Compound & Symmetry & Theory & Result \\
\hline
hexagonal Tm$_{2}$In & P6$_{3}$/mmc & r2SCAN & E_above_hull 0.0 meV/atom; density of states at the Fermi level 0.96 per eV per atom; band-structure Sommerfeld coefficient γ$_{band}$ 6.78 mJ/(mol K²); mass per unit volume 9.40 g/cc; net magnetic moment excluding 4f moments 0.61 μB per formula unit \\
hexagonal Y$_{2}$SnN & P6$_{3}$/mmc & r2SCAN & E_above_hull 102 meV/atom; cohesive energy 5.38 eV atom⁻¹; density of states at the Fermi level 0.29 per eV per atom; band-structure Sommerfeld coefficient γ$_{band}$ 2.72 mJ/(mol K²); mass per unit volume 6.20 g/cc; formation energy per atom including spin-orbit coupling -1.305 eV atom⁻¹ \\